First-principles data

Formula	Symmetry	System	Theory	Remark	Result
wurtzite gallium mononitride	-	Ti_Ga, in the growth that favours it most	r2SCAN with HSE06 band edges	further charges may be stable	defect formation energy of the +1 charge state for E_F at the valence band edge -1.13 eV; defect formation energy of the 0 charge state for E_F at the valence band edge 1.78 eV
IGZO	R3m, no. 160	Pt_In, in the growth that favours it most	r2SCAN with HSE06 band edges	further charges may be stable	defect formation energy of the +1 charge state for E_F at the valence band edge -1.64 eV; defect formation energy of the 0 charge state for E_F at the valence band edge 1.00 eV; defect formation energy of the -1 charge state for E_F at the valence band edge 4.97 eV
wurtzite AlSb	P63mc	interstitial Sb, in the growth that favours it most	r2SCAN+rVV10 with HSE06 band edges	-	defect formation energy of the +1 charge state for E_F at the valence band edge 2.60 eV; defect formation energy of the 0 charge state for E_F at the valence band edge 2.94 eV; defect formation energy of the -1 charge state for E_F at the valence band edge 3.79 eV; defect formation energy of the -2 charge state for E_F at the valence band edge 5.82 eV; defect formation energy of the -3 charge state for E_F at the valence band edge 7.70 eV
cubic perovskite strontium titanium trioxide	-	Hf_Sr, in the growth that favours it most	r2SCAN with HSE06 band edges	further charges may be stable; The perfect crystal gains by a distortion that a defect or a carrier set off in another calculation, so it is probably unstable at 0 K, and these numbers are for the undistorted form	defect formation energy of the +2 charge state for E_F at the valence band edge -5.30 eV; defect formation energy of the +1 charge state for E_F at the valence band edge -1.97 eV; defect formation energy of the 0 charge state for E_F at the valence band edge 1.36 eV
BeHgS2	I-42d, no. 122	Tm_Hg, in the growth that favours it most	r2SCAN with HSE06 band edges	further charges may be stable	defect formation energy of the +1 charge state for E_F at the valence band edge -0.16 eV; defect formation energy of the -1 charge state for E_F at the valence band edge 4.87 eV
MgSnP2	I-42d	Al on Mg's site, in the growth that favours it most	r2SCAN with HSE06 band edges	-	defect formation energy of the +1 charge state for E_F at the valence band edge -0.79 eV; defect formation energy of the 0 charge state for E_F at the valence band edge 1.27 eV
Li2O	Fm-3m	Zn on Li's site, in the growth that favours it most	r2SCAN with HSE06 band edges	-	defect formation energy of the +1 charge state for E_F at the valence band edge -2.20 eV; defect formation energy of the 0 charge state for E_F at the valence band edge 3.36 eV; defect formation energy of the -1 charge state for E_F at the valence band edge 9.29 eV; defect formation energy of the -2 charge state for E_F at the valence band edge 16.41 eV
strontium tin oxide	Imma, no. 74	F_O, site 4e at 0 0.25 0.93, in the growth that favours it most	r2SCAN with HSE06 band edges	further charges may be stable; The perfect crystal gains by a distortion that a defect or a carrier set off in another calculation, so it is probably unstable at 0 K, and these numbers are for the undistorted form	defect formation energy of the +1 charge state for E_F at the valence band edge -2.17 eV; defect formation energy of the 0 charge state for E_F at the valence band edge 1.28 eV
AgAlO2	Pna21	Be on Al's site, in equilibrium with the phases into which the crystal would decompose	r2SCAN with HSE06 band edges	further charges may be stable	defect formation energy of the 0 charge state for E_F at the valence band edge 1.25 eV; defect formation energy of the -1 charge state for E_F at the valence band edge 2.58 eV
CdSbS2Cl	Pnma, no. 62	V_Cl, in the growth that favours it most	r2SCAN with HSE06 band edges	further charges may be stable	defect formation energy of the +1 charge state for E_F at the valence band edge -0.66 eV; defect formation energy of the -1 charge state for E_F at the valence band edge 2.93 eV
tetradymite-type Bi2Te2Se	R-3m, no. 166	F_Se, in the growth that favours it most	r2SCAN+rVV10 with HSE06 band edges	further charges may be stable	defect formation energy of the +1 charge state for E_F at the valence band edge 0.43 eV; defect formation energy of the 0 charge state for E_F at the valence band edge 1.14 eV
magnesium thioaluminate	Pnma, no. 62	Li_Mg, in the growth that favours it most	r2SCAN with HSE06 band edges	-	defect formation energy of the +1 charge state for E_F at the valence band edge 1.11 eV; defect formation energy of the 0 charge state for E_F at the valence band edge 1.32 eV; defect formation energy of the -1 charge state for E_F at the valence band edge 2.21 eV
K3P6N11	P4132, no. 213	Li_i, in equilibrium with the phases into which the crystal would decompose	r2SCAN with HSE06 band edges	further charges may be stable	defect formation energy of the +1 charge state for E_F at the valence band edge -0.99 eV
Ba2Ca(BO3)2	C2/m	interstitial H, in the growth that favours it most	r2SCAN with HSE06 band edges	-	defect formation energy of the +1 charge state for E_F at the valence band edge -1.34 eV; defect formation energy of the -1 charge state for E_F at the valence band edge 5.65 eV
HgCu2SiTe3S	Cm, no. 8	V_Hg, in the growth that favours it most	r2SCAN+rVV10 with HSE06 band edges	-	defect formation energy of the 0 charge state for E_F at the valence band edge 1.30 eV; defect formation energy of the -1 charge state for E_F at the valence band edge 1.32 eV; defect formation energy of the -2 charge state for E_F at the valence band edge 1.40 eV
V2O11Se2	C2/c, no. 15	Cl_O, site 8f at 0.15 0.12 0.91, in equilibrium with the phases into which the crystal would decompose	r2SCAN with HSE06 band edges	-	defect formation energy of the +1 charge state for E_F at the valence band edge -0.11 eV; defect formation energy of the 0 charge state for E_F at the valence band edge 2.37 eV; defect formation energy of the -1 charge state for E_F at the valence band edge 5.42 eV
BaHgSe2	Pmc21	Ba vacancy, site 2a at 0 0.39 0.32, in the growth that favours it most	r2SCAN+rVV10 with HSE06 band edges	-	defect formation energy of the +2 charge state for E_F at the valence band edge 1.17 eV; defect formation energy of the +1 charge state for E_F at the valence band edge 1.92 eV; defect formation energy of the 0 charge state for E_F at the valence band edge 2.29 eV; defect formation energy of the -2 charge state for E_F at the valence band edge 3.04 eV
ZrBaN2	P4/nmm, no. 129	substitutional vanadium on the Zr site, in the growth that favours it most	r2SCAN with HSE06 band edges	further charges may be stable	defect formation energy of the -1 charge state for E_F at the valence band edge 4.00 eV
SrIn2O4	Pnma	Co on In's site, site 4c at 0.08 0.25 0.89, in the growth that favours it most	r2SCAN with HSE06 band edges	further charges may be stable	defect formation energy of the +2 charge state for E_F at the valence band edge -1.26 eV; defect formation energy of the +1 charge state for E_F at the valence band edge -0.61 eV; defect formation energy of the 0 charge state for E_F at the valence band edge 1.06 eV; defect formation energy of the -1 charge state for E_F at the valence band edge 3.66 eV
In2TiO5	Pnma	interstitial H, in the growth that favours it most	r2SCAN with HSE06 band edges	-	defect formation energy of the +1 charge state for E_F at the valence band edge -1.85 eV; defect formation energy of the 0 charge state for E_F at the valence band edge 1.84 eV; defect formation energy of the -1 charge state for E_F at the valence band edge 5.83 eV
2H-MoSeS	P63mc	Se vacancy, in the growth that favours it most	r2SCAN+rVV10 with HSE06 band edges	-	defect formation energy of the 0 charge state for E_F at the valence band edge 1.69 eV; defect formation energy of the -1 charge state for E_F at the valence band edge 2.58 eV; defect formation energy of the -2 charge state for E_F at the valence band edge 4.12 eV
silver metagermanate	P212121, no. 19	Ag_i, in equilibrium with the phases into which the crystal would decompose	r2SCAN with HSE06 band edges	-	defect formation energy of the 0 charge state for E_F at the valence band edge 1.63 eV
Re3Ba5O15Cl	P63cm, no. 185	V_O, site 12d at 0.13 0.39 0.94, in the growth that favours it most	r2SCAN with HSE06 band edges	further charges may be stable	defect formation energy of the +2 charge state for E_F at the valence band edge -4.83 eV; defect formation energy of the +1 charge state for E_F at the valence band edge -2.61 eV; defect formation energy of the 0 charge state for E_F at the valence band edge 0.38 eV
In4Sn3O12	P1	Sb on Sn's site, site 1a at 0.4 0.69 0.86, in the growth that favours it most	r2SCAN with HSE06 band edges	further charges may be stable; Its formation energy is below zero at every Fermi level, so either the crystal takes up this defect in bulk, or a competing phase that would limit it isn't listed	defect formation energy of the +1 charge state for E_F at the valence band edge -3.46 eV
Ga2TeSe2	I41md, no. 109	V_Ga, in the growth that favours it most	r2SCAN+rVV10 with HSE06 band edges	-	defect formation energy of the +1 charge state for E_F at the valence band edge 1.40 eV; defect formation energy of the 0 charge state for E_F at the valence band edge 1.99 eV; defect formation energy of the -1 charge state for E_F at the valence band edge 2.65 eV; defect formation energy of the -2 charge state for E_F at the valence band edge 4.45 eV; defect formation energy of the -3 charge state for E_F at the valence band edge 6.39 eV
zinc-blende InSb	F-43m	Te on Sb's site, in the growth that favours it most	r2SCAN+rVV10 with HSE06 band edges	further charges may be stable	defect formation energy of the +1 charge state for E_F at the valence band edge -0.16 eV; defect formation energy of the 0 charge state for E_F at the valence band edge 0.20 eV
ZnCu2SiTe2S2	C2, no. 5	Mg_Cu, in the growth that favours it most	r2SCAN with HSE06 band edges	-	defect formation energy of the +1 charge state for E_F at the valence band edge 0.33 eV; defect formation energy of the 0 charge state for E_F at the valence band edge 2.09 eV; defect formation energy of the -1 charge state for E_F at the valence band edge 4.07 eV
dysprosium sesquioxide	Ia-3, no. 206	Cr_i, in the growth that favours it most	r2SCAN with HSE06 band edges	further charges may be stable	defect formation energy of the 0 charge state for E_F at the valence band edge 5.05 eV
pyrite-type tin(IV) oxide	-	C_O, in the growth that favours it most	r2SCAN with HSE06 band edges	further charges may be stable	defect formation energy of the +4 charge state for E_F at the valence band edge -6.13 eV; defect formation energy of the +3 charge state for E_F at the valence band edge -3.65 eV; defect formation energy of the 0 charge state for E_F at the valence band edge 3.97 eV
Gd2S3-type yttrium sesquioxide	Pnma, no. 62	C_O, site 4c at 0.13 0.25 0.78, in the growth that favours it most	r2SCAN with HSE06 band edges	further charges may be stable	defect formation energy of the -2 charge state for E_F at the valence band edge 9.65 eV
silicon(IV) selenide	I-42d, no. 122	V_Si, in the growth that favours it most	r2SCAN+rVV10 with HSE06 band edges	further charges may be stable	defect formation energy of the 0 charge state for E_F at the valence band edge 1.86 eV; defect formation energy of the -1 charge state for E_F at the valence band edge 3.69 eV; defect formation energy of the -2 charge state for E_F at the valence band edge 5.66 eV; defect formation energy of the -3 charge state for E_F at the valence band edge 8.30 eV; defect formation energy of the -4 charge state for E_F at the valence band edge 11.41 eV
stannic sulfide	Fd-3m, no. 227	V_S, in the growth that favours it most	r2SCAN with HSE06 band edges	-	defect formation energy of the +2 charge state for E_F at the valence band edge -1.58 eV; defect formation energy of the 0 charge state for E_F at the valence band edge 1.56 eV